Computed values

Formula, Space group, observed, Method, Spin-wave bandwidth (total-energy mapping method) [meV], Weiss temperature θ from a fit to spin-configuration energies [K], Magnon velocity vm by energy-mapping analysis [km/s], Néel temperature in the mean-field approximation from a fit to the energies of magnetic configurations [K]
cobalt sulphate, "Cmcm, #63", Curie-Weiss temperature = -47 K (α), r2SCAN+U fit to orders, 6, -31, 2.9, 24